DFT results

With rev-vdW-DF2, we obtain for TaWAs4 (tantalum tungsten arsenide) [Cm] a volume of the conventional unit cell of 211.3 Å³ and a number of atoms in the cell of 12.
With DFT-LDA, we obtain for Ni3Sn2Bi2 [C2/m] a unit cell volume of 257.6 Å³ and a number of atoms in the cell of 14.